Q: What does r²SCAN+U give for monoclinic SnFeLi2O4 (C2/c)?
A: The unit cell volume (Z = 4) is 326.7 Å³.

Task: estimate the DFT-r2SCAN result for orthorhombic Al2LaCa (Amm2).
Answer: unit cell volume (8 atoms) 234.8 Å³

Q: What does DFT-r2SCAN give for orthorhombic HfB (Cmcm)?
A: The unit cell volume (8 atoms) is 103.2 Å³.

Task: estimate the r²SCAN+U result for trigonal Fe2CuBa3O9 (P-3m1).
Answer: unit cell volume 185.5 Å³ and number of atoms in the cell 15

Task: estimate the r²SCAN+rVV10 result for LaTbNBr3 (C2/m).
Answer: unit cell volume 658.1 Å³ and number of atoms in the cell 24

Task: estimate the GFN1-xTB (tight binding) result for tetragonal PbSnSi2Ge4 (I-4).
Answer: unit cell volume 417.3 Å³ and number of atoms in the cell 16

Q: What does DFT-PBEsol give for monoclinic GaCuSiO4 (C2/m)?
A: The unit cell volume (Z = 4) is 285.1 Å³.

Task: estimate the DFT-PBE result for hexagonal CrCsF4 (P-62m).
Answer: unit cell volume 326.9 Å³, number of atoms in the cell 18 and volume per atom 18.16 Å³

Q: What does PET-OMATPES (a learned potential that was trained on r²SCAN), at its own relaxed structure and not DFT's give for grossite Al4CaO7?
A: The unit cell volume (Z = 4) is 597.1 Å³ and the volume per atom is 12.44 Å³.

Task: estimate the DFT-PBEsol result for triclinic Pt2NiCo (P-1).
Answer: unit cell volume (Z = 2) 103.4 Å³

Task: estimate the MACE-MPA-0 (machine-learned potential) result for hexagonal AlAuZr (P-6m2).
Answer: unit cell volume 55.95 Å³, number of atoms in the cell 3 and volume per atom 18.65 Å³

Q: What does DFT-PBEsol give for cubic CaO2 (Fm-3m)?
A: The unit cell volume is 160.4 Å³ and the number of atoms in the cell is 12.

Task: estimate the r²SCAN+SOC result for rhombohedral Al4GaP4As (R3m).
Answer: unit cell volume (hexagonal axes, 30 atoms) 628.4 Å³

Q: What does DFT-r2SCAN give for trigonal V2SiMoC4 (P3m1)?
A: The unit cell volume (8 atoms) is 91.74 Å³.

Q: What does DFT-r2SCAN give for Na2ZrBr6 (P21/c)?
A: The unit cell volume is 540.9 Å³ and the number of atoms in the cell is 18.

Task: estimate the r²SCAN+rVV10 result for orthorhombic Sc2YSb (Cmcm).
Answer: unit cell volume (Z = 4) 413.9 Å³ and volume per atom 25.87 Å³